formula; symmetry; method; result
Sc2HfTiN4; P2/m; r2SCAN; "unscreened Drude plasma energy 5.64 eV; unscreened plasma energy (minimum over polarisation directions) 5.47 eV; lowest plasmon energy ħω_pl 2.22 eV; width Δ(ħω) of the transparency band above the plasmon 0.00 eV; LSPR quality factor −ε′/ε″ (λ = 633 nm) 1.2; percentage of solar radiation absorbed by an opaque slab 41 %"
Ti6Al2O; P-3m1; r2SCAN; "unscreened Drude plasma energy 1.48 eV; unscreened plasma energy (minimum over polarisation directions) 1.25 eV; lowest plasmon energy ħω_pl 15.95 eV; percentage of solar radiation absorbed by an opaque slab 44 %; daylight transmittance of a 10 nm film 25 %; energy width ΔE of the hyperbolic window 0.00 eV"